Within PBEsol, LaCoSi (P4/nmm, No. 129) is found to have a volume of the unit cell (Z = 2) of 114.6 Å³.
Within HSE06, Mg2Mn2Al4Mo3O16 (P63mc, No. 186) is found to have a volume of the unit cell (54 atoms) of 560.0 Å³.
Within r2SCAN, GdPa2O6 (Immm, No. 71) is found to have a volume of the unit cell (Z = 2) of 240.3 Å³.
Within r2SCAN, CaGa2 (Fd-3m, No. 227) is found to have a volume of the unit cell of 489.0 Å³ and a number of atoms in the cell of 24.
Within r2SCAN, Nd2Rh3Pb5 (Cmc21, No. 36) is found to have a volume of the unit cell (Z = 4) of 937.6 Å³.
Within LDA, Cd4SeTe3 (P4/mmm, No. 123) is found to have a volume of the unit cell of 198.6 Å³, a number of formula units Z of 1 and a volume per atom of 24.83 Å³.
InYO2 (R-3m, No. 166) was studied in optB86b-vdW, where its volume of the unit cell (hexagonal axes, 12 atoms) equals 202.1 Å³.
Ta3Ru3P2 (Pm, No. 6) was studied in LDA, where its volume of the unit cell (Z = 1) equals 117.3 Å³.
PdTlSi (P213, No. 198) was studied in r2SCAN, where its volume of the unit cell equals 253.8 Å³ and its number of formula units Z equals 4.
CsCl-type RuSi (Pm-3m, No. 221) was studied in PBEsol, where its volume of the unit cell equals 24.65 Å³ and its number of atoms in the cell equals 2.
CaLa2Bi2 (Pnma, No. 62) was studied in r2SCAN, where its volume of the unit cell equals 730.0 Å³, its number of formula units Z equals 4 and its volume per atom equals 36.50 Å³.
Within MACE-MPA-0 (machine-learned potential), LaCd (Cmcm, No. 63) is found to have a volume of the unit cell of 244.3 Å³ and a number of atoms in the cell of 8.
Within r2SCAN, LiPtH3 (Cmcm) is found to have a volume of the unit cell of 187.0 Å³ and a number of atoms in the cell of 20.
In2CTe (R3m, No. 160) was studied in PET-OMAD-S+D3(BJ) (machine-learned potential), where its volume of the unit cell (hexagonal axes) equals 281.5 Å³ and its number of formula units Z equals 3.
Y2Pt2In3 (C2/m, No. 12) was studied in PET-OMAD-S (machine-learned potential), where its volume of the unit cell (14 atoms) equals 302.2 Å³.
Within r2SCAN, CdBiO3 (R3, No. 146) is found to have a volume of the unit cell (hexagonal axes) of 432.3 Å³ and a number of atoms in the cell of 30.
Within MACE-MPA-0 (machine-learned potential), Sc3ZrPt2 (P4/mmm) is found to have a volume of the unit cell of 117.4 Å³, a number of atoms in the cell of 6 and a volume per atom of 19.56 Å³.
In3GaSbPAs2 (Cm, No. 8) was studied in LDA, where its volume of the unit cell equals 431.1 Å³, its number of formula units Z equals 2 and its volume per atom equals 26.94 Å³.
CsH (Cmcm, No. 63) was studied in r2SCAN+rVV10, where its volume of the unit cell equals 225.4 Å³ and its number of atoms in the cell equals 8.
Within r2SCAN+U, CsBi2Fe2O7 (P312) is found to have a volume of the unit cell (Z = 1) of 208.0 Å³.
Within PET-MAD-S 1.6+D3(BJ) (machine-learned potential), ordered Sn0.5Si0.5S0.5Se1.5 (P3m1, No. 156) is found to have a volume of the unit cell (6 atoms) of 136.5 Å³.
Within r2SCAN, RbK2Al3F12 (R-3m, No. 166) is found to have a volume of the unit cell (hexagonal axes) of 767.3 Å³ and a number of formula units Z of 3.
β-W was studied in r2SCAN, where its volume of the unit cell equals 129.6 Å³ and its number of atoms in the cell equals 8.
Al5As4Sb (I-4m2, No. 119) was studied in GFN1-xTB (tight binding), where its volume of the unit cell equals 447.9 Å³ and its number of formula units Z equals 2.
Within r2SCAN+U, Y2FeSbO7 (Imma, No. 74) is found to have a volume of the unit cell (Z = 4) of 536.8 Å³.
Within PBEsol, Cu3In2Ga (P6/mmm, No. 191) is found to have a volume of the unit cell (6 atoms) of 102.6 Å³ and a volume per atom of 17.10 Å³.
Within r2SCAN, Ca2AgSn (P4/mmm) is found to have a volume of the unit cell of 106.3 Å³ and a number of formula units Z of 1.
BaI2 (Pnma, No. 62) was studied in LDA, where its volume of the unit cell equals 462.6 Å³, its number of formula units Z equals 4 and its volume per atom equals 38.55 Å³.
Ti2Co3Al (Cmmm) was studied in PBEsol, where its volume of the unit cell equals 147.0 Å³ and its number of atoms in the cell equals 12.
Li2UPuN4 (I-4m2) was studied in r2SCAN, where its volume of the unit cell (Z = 2) equals 211.2 Å³.
Ti2Pt3 (C2/m, No. 12) was studied in SOGGA, where its volume of the unit cell equals 148.9 Å³ and its number of atoms in the cell equals 10.
MgAl2S4 (Cmcm, No. 63) was studied in r2SCAN, where its volume of the unit cell (28 atoms) equals 640.4 Å³.